Calculations on Sr2CrTaO6 (P4/mbm, tetragonal) (without spin polarization) with WC (remark: doubtful: it includes the strain energy of another functional's geometry) yield an E − E(FM start) of 731.8 meV per Cr atom.